Computed values

In4GaBi [P4/mmm] by r2SCAN => calculated fundamental gap including spin–orbit effects 0.00 eV
Mg8AlSb7F40 [P1] by HSE06 => calculated fundamental gap including spin–orbit effects 5.61 eV
CaAu3 [P63/mmc] by r2SCAN => calculated fundamental gap including spin–orbit effects 0.00 eV
K2Sc2Sb2S [I4/mmm] by HSE06 => calculated fundamental gap including spin–orbit effects 0.00 eV
Pt2AgGe4 [C2/m] by r2SCAN => calculated fundamental gap including spin–orbit effects 0.00 eV
Pd5SiBi [P4/mmm] by r2SCAN => calculated fundamental gap including spin–orbit effects 0.00 eV
Ta5Mo [P2/m] by r2SCAN => calculated fundamental gap including spin–orbit effects 0.00 eV
CoPa4O10 [I4/m] by r2SCAN+U => calculated fundamental gap including spin–orbit effects 0.00 eV
Mn3Am2Sb4S12 [C2/m] by r2SCAN => calculated fundamental gap including spin–orbit effects 0.00 eV
HfCl3 [P63/mcm] by HSE06 => calculated fundamental gap including spin–orbit effects 0.00 eV
NaBa4Bi3O12 [Im-3m] by HSE06 => calculated fundamental gap including spin–orbit effects 2.13 eV
BaxCa1−xMoO4 (x = 0.35) [I41/a], random solid solution by HSE06 => calculated fundamental gap including spin–orbit effects 5.08 eV, calculated band gap bowing parameter 0.23 eV
RbTaTe3 [P63/mmc] by r2SCAN+rVV10 => calculated fundamental gap including spin–orbit effects 0.00 eV
AuGeP2 [I-42d] by HSE06 => calculated fundamental gap including spin–orbit effects 0.00 eV
DyIrGe2 [Immm] by r2SCAN (remark: 4f levels left out) => calculated fundamental gap including spin–orbit effects 0.00 eV
Hf3Rh4Al8 [Fm-3m] by r2SCAN => calculated fundamental gap including spin–orbit effects 0.00 eV
LaAuZnIn [F-43m] by r2SCAN => calculated fundamental gap including spin–orbit effects 0.00 eV
V6Mo5Sn [Immm] by r2SCAN => calculated fundamental gap including spin–orbit effects 0.00 eV
Ba2Sr2HfZr3O12 [Pc] by HSE06 => calculated fundamental gap including spin–orbit effects 5.08 eV
Rb3Pa2O5F2 [I4/mmm] by r2SCAN => calculated fundamental gap including spin–orbit effects 0.00 eV
Ag2Te2S [C2/m] by r2SCAN+rVV10 => calculated fundamental gap including spin–orbit effects 0.00 eV
La2RuPt3Si4 [P-4m2] by r2SCAN => calculated fundamental gap including spin–orbit effects 0.00 eV
Li2HfPd2 [I4/mmm] by r2SCAN => calculated fundamental gap including spin–orbit effects 0.00 eV
KPdPu2S4 [Cmcm] by r2SCAN => calculated fundamental gap including spin–orbit effects 0.00 eV